Simulation summary

crystal  space group  system  method  result
beta-gallium(III) selenide  Cc, no. 9  Zn_{Ga}  r2SCAN, against HSE06's band edges  acceptor ionization energy 0.56 eV; deepest defect level measured from the nearest band edge 0.56 eV; defect PL peak position 1.32 eV; classical capture barrier 1.88 eV
3R-molybdenum diselenide  R3m, no. 160  C_{Se}  r2SCAN+rVV10, against HSE06's band edges  acceptor ionization energy 0.77 eV; deepest defect level measured from the nearest band edge 0.64 eV